ordered In₀.₂Ga₀.₆Al₀.₂As₀.₄Sb₀.₆ (Cm), pressurized to 6 GPa by DFT (r2SCAN) => mean atomic volume 25.2 Å3/atom
CsCdInTe₃ (C2/c) by r2SCAN+rVV10 => Cs 5p electron count per atom (filled states) 6.0, occupied Cs 5p band center relative to the valence band maximum -8.37 eV, Cd 4d electron count per atom (filled states) 10, occupied Cd 4d band center relative to the valence band maximum -8.07 eV, In 5s electron count per atom (filled states) 1.1, occupied In 5s band center relative to the valence band maximum -5.60 eV
RbGePo3 (P-1) by r2SCAN+rVV10 => Rb 4p electron count per atom (filled states) 6.0, occupied Rb 4p band center relative to the valence band maximum -11.62 eV, Ge 4s electron count per atom (filled states) 1.5, occupied Ge 4s band center relative to the valence band maximum -8.65 eV, Ge 4p electron count per atom (filled states) 2.5, occupied Ge 4p band center relative to the valence band maximum -3.89 eV
Ga₄SnSb₂Se (I-42m), antimony vacancy by r2SCAN+rVV10 with HSE06 band edges => acceptor level (0/-1) above E_v 0.02 eV, acceptor level (0/-1) below E_c 0.65 eV, double acceptor level (-1/-2) above E_v 0.61 eV, double acceptor level (-1/-2) below E_c 0.06 eV, triple acceptor level (-2/-3) above E_v 0.66 eV, triple acceptor level (-2/-3) below E_c 0.01 eV
La₃PdO₆ (R-3) by DFT (r2SCAN) => formation enthalpy -2.85 eV/atom
ordered Mg₀.₅Cd₀.₅S (P-4m2), for T = 300 K by DFT (r2SCAN) => cubic anharmonicity of the forces at classical thermal amplitudes as a percentage of the harmonic term 21, % of heat-carrying phonon scattering from 4ph processes 14, percent of lattice heat conduction due to interband phonon tunneling 1
Fe₂Pd₈Sn (C2/m) by DFT (r2SCAN) => plasma energy ħω_p 4.05 eV, root mean square (RMS) electron velocity on the Fermi surface 4.33 ×10⁵ m/s, product of electrical resistivity ρ and carrier mean free path λ 15.9 ×10⁻¹⁶ Ω m², minimum plasma energy ħω_p 3.85 eV, ω_p,max 4.42 eV, resistivity scaling figure of merit ρλ for the best axis 15.2 ×10⁻¹⁶ Ω m²
BaSnSb₂O₈ (P-3m1) by DFT-PBEsol (remark: doubtful: two programs disagree under PBEsol) => Δn (n_e − n_o) -0.091
cubic Rb₂PbCl₆(100) with a WC-type MoP(10-10) overlayer by r2SCAN+rVV10 => minimum interfacial distance 2.16 angstrom, potential step due to the interface dipole 0.36 eV
VIrB₃ (Cmcm) by DFT (r2SCAN) => reflectance at 450 nm 52 %, reflectance at 550 nm 51 %, reflectance at 633 nm 53 %, reflectance at 650 nm 53 %
LaRu₃Si₂ (P6/mmm) by DFT (r2SCAN) => average volume of lanthanum atoms by Bader partitioning 20.6 Å³, average volume of ruthenium atoms by Bader partitioning 19.0 Å³, average volume of silicon atoms by Bader partitioning 11.2 Å³
CaCoSi₂ (P2₁/m) by DFT (r2SCAN) => V_zz(Ca) 0.79 ×10²¹ V/m², η_Q(Ca) 0.45, magnitude of e²qQ/h at the Ca site 0.777 MHz, highest Ca NQR frequency 0.163 MHz, V_zz(Co) 3.70 ×10²¹ V/m², η_Q(Co) 0.98
In₃SeBr₇ (P3m1) by hybrid DFT (HSE06) => calculated band gap 3.09 eV
GeC (R-3m), +3% biaxial strain in the (10-10) plane by DFT (r2SCAN) => ε_⊥ (normal to the (10-10) plane) -0.710 %
Fd-3m Bi2Ir2O7(110) on Pm-3m RbAu(110) by r2SCAN+rVV10 (remark: this method failed a lab check: work of separation) => ideal work of separation 1.21 J m-2
Hf₄RhCu (P4/mmm) by DFT-PBEsol => incompressibility 144 GPa